Simulation summary

Crystal; Symmetry; Functional; Result
C16H14Cl2N4OZn; P-1; HSE06; "calculated smallest direct band-gap energy Eg,dir 4.47 eV; calculated energy gap including spin-orbit interaction 4.47 eV"
zircon-type hafnium(IV) silicate; -; HSE06; calculated smallest direct band-gap energy Eg,dir 7.66 eV
H1 La1 Se1; P6₃/mmc, #194; HSE06; "calculated smallest direct band-gap energy Eg,dir 2.92 eV; calculated energy gap including spin-orbit interaction 2.91 eV"
C₁₄H₈Cl₂N₄; P2₁/c, #14; HSE06; "calculated smallest direct band-gap energy Eg,dir 2.95 eV; calculated energy gap including spin-orbit interaction 2.95 eV"